First-principles data

[r2SCAN+rVV10] HgPuH2Cl8 (space group P-1): effective density of states at the valence band edge at 300 K = 3.6e+20 cm⁻³, energy offset ΔE to the next same-spin valence band = 0.00 eV, separation of the valence-band edges of the two spin channels = 0.30 eV
[r2SCAN] MnFeB3 (space group Cmcm): maximum spin moment within an atomic sphere = 2.59 Bohr magnetons